Simulation summary

Calculations on intermetallic Ir<sub>4</sub>Al (I4/m, no. 87) with r²SCAN yield a unit cell volume (Z = 2) of 141.0 Å³.

Calculations on Ca<sub>3</sub>N<sub>2</sub> (calcium nitride) (P-3m1, no. 164) with LDA yield a unit cell volume of 81.05 Å³, a number of formula units Z of 1 and a volume per atom of 16.21 Å³.

With r²SCAN, we obtain for Cu5NbO4 (P1) a unit-cell volume of 980.0 Å³ and a number of atoms in the cell of 80.

Calculations on C2 O6 Rb1 Y1 (R-3m, no. 166) with r²SCAN yield a cell volume V (hexagonal axes) of 441.9 Å³ and a number of atoms in the cell of 30.

With vdW-DF-cx, we obtain for In1 P2 Se6 Tl1 (P-1, no. 2) a unit cell volume of 517.8 Å³ and a number of formula units Z of 2.

With LDA, we obtain for NaRhTe<sub>2</sub> (sodium rhodium telluride) (R-3m, no. 166) a cell volume (hexagonal axes, Z = 3) of 288.6 Å³.

With vdW-DF-C09, we obtain for VMoS5 (I4mm) a unit cell volume of 416.0 Å³ and a number of atoms in the cell of 14.

With PBE+D3(BJ), we obtain for As2 Ga1 In2 P1 (Imm2, no. 44) a cell volume V of 308.6 Å³, a number of formula units Z of 2 and a volume per atom of 25.72 Å³.

Calculations on intermetallic TaAu<sub>5</sub> (C2/m, no. 12) with r2SCAN-L yield a cell volume (Z = 2) of 217.0 Å³ and a volume per atom of 18.08 Å³.

With r²SCAN, we obtain for Li3LaPt2 (C2/m) a volume of the unit cell (24 atoms) of 441.1 Å³.

With r²SCAN, we obtain for beta-CrPO<sub>4</sub> (remark: not the ground state) a cell volume V (Z = 4) of 247.0 Å³.

Calculations on ilmenite-type ZnSiO<sub>3</sub> with rigid-ion Morse (force field) yield a unit cell volume (hexagonal axes) of 272.1 Å³, a number of atoms in the cell of 30 and a volume per atom of 9.070 Å³.

With HSE12s, we obtain for NaLuSe<sub>2</sub> (sodium lutetium selenide) (R-3m, no. 166) a volume of the conventional unit cell (hexagonal axes) of 298.3 Å³ and a number of formula units Z of 3.

Calculations on rock-salt MnN with GGA-PBE yield a cell volume of 71.44 Å³, a number of atoms in the cell of 8 and a volume per atom of 8.930 Å³.

Calculations on NaInClBr (P4mm) with vdW-DF-cx yield a unit-cell volume (Z = 1) of 103.9 Å³.

With SevenNet-0 (machine-learned potential), we obtain for β-MnB a volume of the unit cell (Z = 4) of 66.68 Å³ and a volume per atom of 8.335 Å³.

Calculations on SrCa2Ag4 (Immm) with r²SCAN yield a volume of the conventional unit cell (Z = 2) of 375.3 Å³.

With r2SCANh, we obtain for Li2Nb4O11 (C2/c) a unit cell volume of 814.0 Å³ and a number of atoms in the cell of 68.

Calculations on CaN<sub>6</sub> (calcium nitride) (Fddd, no. 70) with PET-OMAD-S (machine-learned potential) yield a unit cell volume (Z = 8) of 725.6 Å³.

Calculations on intermetallic Ti<sub>2</sub>Nb (Cmcm, no. 63) with HSEsol+SOC yield a cell volume V of 204.4 Å³ and a number of atoms in the cell of 12.

Calculations on intermetallic Li<sub>2</sub>CdSn<sub>2</sub> (I4<sub>1</sub>/amd, no. 141) with r2SCAN+rVV10 yield a volume of the conventional unit cell (Z = 4) of 446.8 Å³ and a volume per atom of 22.34 Å³.

With GGA-PBE, we obtain for LiGdO<sub>2</sub> (lithium gadolinium oxide) (P2<sub>1</sub>/c, no. 14) a unit cell volume (Z = 4) of 187.7 Å³.

Calculations on Hf3Ru2Au (P4/mmm) with HSE yield a cell volume (Z = 1) of 106.9 Å³ and a volume per atom of 17.82 Å³.

Calculations on LiBiSn<sub>2</sub>O<sub>6</sub> (lithium bismuth tin oxide) (R3, no. 146) with GGA-PBEsol yield a conventional cell volume (hexagonal axes, 30 atoms) of 377.8 Å³ and a volume per atom of 12.59 Å³.